Q: What does DFT-r2SCAN give for Ag6 F12 Y1 (R-3)?
A: The worst-axis resistivity scaling figure of merit ρ0 × λ is 445 ×10⁻¹⁶ Ω m² and the spin polarization P of the electric current is -100 %.

Task: estimate the DFT-r2SCAN result for PrRu2P2 (I4/mmm).
Answer: worst-axis resistivity scaling figure of merit ρ0 × λ 18.6 ×10⁻¹⁶ Ω m²

Task: estimate the r²SCAN+rVV10 result for La4 N1 Se2 Te1 (Cmcm).
Answer: worst-axis resistivity scaling figure of merit ρ0 × λ 47.3 ×10⁻¹⁶ Ω m²

Task: estimate the DFT-r2SCAN result for Al1 Lu1 Pd1 (P-62m).
Answer: worst-axis resistivity scaling figure of merit ρ0 × λ 17.8 ×10⁻¹⁶ Ω m²

Task: estimate the DFT-r2SCAN result for Au1 In4 Ni1 (P4/mmm).
Answer: worst-axis resistivity scaling figure of merit ρ0 × λ 12.6 ×10⁻¹⁶ Ω m²

Q: What does DFT-r2SCAN give for Ca4 Co1 Sn8 (Pmm2)?
A: The worst-axis resistivity scaling figure of merit ρ0 × λ is 62.7 ×10⁻¹⁶ Ω m².

Task: estimate the r²SCAN+rVV10 result for Ag2 Al1 Cu1 Te4 (I-4).
Answer: worst-axis resistivity scaling figure of merit ρ0 × λ 23.2 ×10⁻¹⁶ Ω m²

Task: estimate the DFT-r2SCAN result for Be1 Si3 Yb2 (Fmmm).
Answer: worst-axis resistivity scaling figure of merit ρ0 × λ 23.3 ×10⁻¹⁶ Ω m²

Task: estimate the DFT-r2SCAN result for In1 Sc1 Sn1 (P2₁/c).
Answer: worst-axis resistivity scaling figure of merit ρ0 × λ 30.0 ×10⁻¹⁶ Ω m²

Task: estimate the DFT-r2SCAN result for Au8 Ga3 La3 (C2/m).
Answer: worst-axis resistivity scaling figure of merit ρ0 × λ 33.1 ×10⁻¹⁶ Ω m²

Task: estimate the DFT-r2SCAN result for Al1 Au2 Ba1 Mg1 (I-4m2).
Answer: worst-axis resistivity scaling figure of merit ρ0 × λ 32.6 ×10⁻¹⁶ Ω m²

Q: What does DFT-r2SCAN give for Ca2 Ge3 Ir4 Zr1 (P-4m2)?
A: The worst-axis resistivity scaling figure of merit ρ0 × λ is 49.8 ×10⁻¹⁶ Ω m².

Q: What does DFT-r2SCAN give for SrCa4Au5 (P4/mmm)?
A: The worst-axis resistivity scaling figure of merit ρ0 × λ is 11.9 ×10⁻¹⁶ Ω m².

Q: What does DFT-r2SCAN give for Mn1 Ta2 V1 (P4/mmm)?
A: The worst-axis resistivity scaling figure of merit ρ0 × λ is 11.0 ×10⁻¹⁶ Ω m².

Task: estimate the DFT-r2SCAN result for Au6 Ca2 Ge1 Si1 (Pmmn).
Answer: worst-axis resistivity scaling figure of merit ρ0 × λ 29.3 ×10⁻¹⁶ Ω m²

Q: What does DFT-r2SCAN give for Ca1 Ge1 Ni1 Si1 (Cmcm)?
A: The worst-axis resistivity scaling figure of merit ρ0 × λ is 20.5 ×10⁻¹⁶ Ω m².